{"compound": "MgHg2Te3", "space_group": "#9", "method": "r2SCAN+rVV10", "band gap pressure coefficient [meV/GPa]": 75.3, "calculated ∂Eg/∂(ln V) [eV]": -3.11, "calculated rate of change of the minimum vertical gap with the natural logarithm of volume [eV]": -3.11, "bulk modulus [GPa]": 41.4}
{"compound": "La4IrO7", "space_group": "C2/m", "method": "DFT-r2SCAN", "volume [Å³/atom]": 15.5}
{"compound": "Mn3PdO8", "space_group": "#166", "method": "r2SCAN+U+rVV10", "Mn-projected ⟨ωph⟩ [1/cm]": 330, "Pd-projected ⟨ωph⟩ [1/cm]": 270, "O-projected ⟨ωph⟩ [1/cm]": 498}
{"compound": "BaMgGa2Al2", "space_group": "#164", "method": "DFT-r2SCAN", "5p orbital population per Ba atom (occupied states)": 5.9, "centroid of the occupied Ba 5p PDOS (EF = 0) [eV]": -13.62, "4s orbital population per Ga atom (occupied states)": 1.2, "centroid of the occupied Ga 4s PDOS (EF = 0) [eV]": -6.29, "4p orbital population per Ga atom (occupied states)": 2.7, "centroid of the occupied Ga 4p PDOS (EF = 0) [eV]": -2.73}
{"compound": "Y4Au3Cd", "space_group": "P4/mmm", "method": "vdW-DF2", "average DOS within approximately ±0.2 eV of the Fermi level [states/eV per atom]": 0.732}
{"compound": "C20H24CuN2O4", "space_group": "#2", "method": "r2SCAN+rVV10", "n-type DOS effective mass [m_0]": 10, "effective conduction band density of states (300 K) [cm⁻³]": 8e+20, "energy separation to the next conduction band of the same spin [eV]": 0.43, "energy offset to the CBM of the other spin channel [eV]": 0.42, "effective mass of holes [m_0]": 5.9, "valence band DOS mass [m_0]": 7.1}
{"compound": "BeB2C2", "space_group": "#59", "method": "DFT-r2SCAN", "total magnetic moment per atom [Bohr magnetons per atom]": 0.00}
{"compound": "Na3Sc2USe6", "space_group": "#12", "method": "DFT-r2SCAN", "total magnetic moment per atom [Bohr magnetons per atom]": 0.25}
{"compound": "Pd2Pt2Cu", "space_group": "#166", "method": "DFT-r2SCAN", "density of states at the Fermi level with spin-orbit coupling [per eV per atom]": 1.18}
{"compound": "Hf3O3N2", "space_group": "Cm", "method": "r2SCAN shifted to the HSE06 gap", "photon energy at which the direct absorption coefficient reaches 1 μm⁻¹ [eV]": 4.64, "calculated E_onset − Eg [eV]": 0.21, "photon energy at which the direct absorption coefficient reaches 10 μm⁻¹ [eV]": 4.68, "589 nm absorption coefficient due to k-conserving transitions [per μm]": 0.00, "photovoltaic efficiency limit of a 0.5 μm film from direct optical transitions [%]": 0.0}
{"compound": "RhIrB", "space_group": "#43", "system": "193Ir Mössbauer parameters", "method": "DFT-r2SCAN", "δIS (Ir, rel. to Ir metal) [mm/s]": -0.03}
{"compound": "BaSi2P2", "space_group": "#105", "system": "substitutional nitrogen on the phosphorus site, in the growth environment that most promotes this defect", "method": "r2SCAN with HSE06 band edges", "defect formation energy ΔHD,q (q = 0, EF = EV) [eV]": 1.53}
{"compound": "Rb2HgPdCl6", "space_group": "#139", "method": "r2SCAN+rVV10", "electron band mass [m_0]": 0.60}
{"compound": "CuCo3O6 (100)", "space_group": "#12", "method": "DFT-r2SCAN", "surface formation energy [J/m²]": 0.93}
{"compound": "MgCuAgZn", "space_group": "#216", "method": "DFT-r2SCAN", "average partial charge on magnesium by Bader partitioning [e]": 1.59, "average partial charge on copper by Bader partitioning [e]": -0.64, "average partial charge on silver by Bader partitioning [e]": -0.92, "average partial charge on zinc by Bader partitioning [e]": -0.03}
{"compound": "cadmium pyrophosphate (Cd2P2O7)", "space_group": "#2", "method": "r2SCAN shifted to the HSE06 gap", "photon energy at which the direct absorption coefficient reaches 1 μm⁻¹ [eV]": 5.79, "calculated E_onset − Eg [eV]": 1.05, "photon energy at which the direct absorption coefficient reaches 10 μm⁻¹ [eV]": 6.78, "589 nm absorption coefficient due to k-conserving transitions [per μm]": 0.00, "photovoltaic efficiency limit of a 0.5 μm film from direct optical transitions [%]": 0.0}